Computed values

* MgY₃Ca₃Te₈ (#166): r2SCAN+rVV10 unscreened Drude plasma frequency ħω_p 2.33 eV, minimum unscreened plasma energy over polarizations 2.21 eV, lowest plasmon frequency 0.84 eV, onset of interband transitions 1.10 eV, width of the transparent region above the plasmon frequency 0.26 eV, αs (opaque sample) 75 %